{"compound": "TlRbNiF4", "space_group": "I4mm", "method": "DFT (PBEsol)", "remark": "another spin order may be lower", "net magnetic moment [μB per formula unit]": 2.00}
{"compound": "PdAuO2", "space_group": "C2/m", "method": "DFT (r2SCAN)", "net magnetic moment [μB per formula unit]": 0.00}
{"compound": "TaVS2Se2", "space_group": "R3m", "method": "rMS-RPBEl", "remark": "another spin order may be lower", "net magnetic moment [μB per formula unit]": 0.99}
{"compound": "MnN", "space_group": "I4/mmm", "method": "vdW-DF-cx", "net magnetic moment [μB per formula unit]": 0.00}